DFT results

- triclinic SCl4 (space group P-1): the Bethe-Salpeter equation (on r2SCAN's bands) Eb^BSE (lowest singlet exciton) 0.580 eV, exciton singlet–triplet splitting 83.8 meV
- cristobalite-type BPO4, gap: G0W0: the Bethe-Salpeter equation (on r2SCAN's bands) Eb^BSE (lowest singlet exciton) 1.386 eV, E(first bright exciton) − E(S1) 676 meV, splitting between the lowest singlet and the first non-dark singlet 568 meV, exciton singlet–triplet splitting 457.4 meV
- tetragonal Sr(PF6)F (space group P4212), gap: G0W0: the Bethe-Salpeter equation (on r2SCAN's bands) Eb^BSE (lowest singlet exciton) 1.995 eV, E(first bright exciton) − E(S1) 23 meV, splitting between the lowest singlet and the first non-dark singlet 23 meV, exciton singlet–triplet splitting 301.7 meV
- Mg7CdTa4O18 (space group P3), gap: G0W0: the Bethe-Salpeter equation (on r2SCAN's bands) Eb^BSE (lowest singlet exciton) 0.712 eV, splitting between the lowest singlet and the first non-dark singlet 0.000 meV, exciton singlet–triplet splitting 173.3 meV
- rhombohedral (H3O)2NaAl3F12 (space group R-3m), gap: G0W0: the Bethe-Salpeter equation (on r2SCAN's bands) Eb^BSE (lowest singlet exciton) 1.953 eV, E(first bright exciton) − E(S1) 134 meV, splitting between the lowest singlet and the first non-dark singlet 134 meV, first bright exciton's total oscillator strength 0.85 per nm³, oscillator strength of the first bright exciton along its strongest polarization direction 2.5 per nm³, exciton singlet–triplet splitting 356.7 meV
- hexagonal Rb2O2 (space group P-62m): the Bethe-Salpeter equation (on r2SCAN's bands) Eb^BSE (lowest singlet exciton) 1.864 eV, splitting between the lowest singlet and the first non-dark singlet 0.000 meV, exciton singlet–triplet splitting 934.1 meV
- hexagonal Li3HSe (space group P63/mmc): the Bethe-Salpeter equation (on r2SCAN's bands) Eb^BSE (lowest singlet exciton) 0.232 eV, E(first bright exciton) − E(S1) 0.000 meV, splitting between the lowest singlet and the first non-dark singlet 0.000 meV, first bright exciton's total oscillator strength 0.66 per nm³, oscillator strength of the first bright exciton along its strongest polarization direction 2.0 per nm³
- GaSnO(BO3) (space group P1): the Bethe-Salpeter equation (on r2SCAN's bands) Eb^BSE (lowest singlet exciton) 0.619 eV, E(first bright exciton) − E(S1) 0.000 meV, splitting between the lowest singlet and the first non-dark singlet 0.000 meV, first bright exciton's total oscillator strength 1.10 per nm³, oscillator strength of the first bright exciton along its strongest polarization direction 3.3 per nm³, exciton singlet–triplet splitting 820.8 meV